Computed values

Cu2In2Se3S [C2], interstitial H, in the growth that favours it most; r²SCAN with HSE06 band edges; formation energy with Fermi level in mid gap: 1.39 eV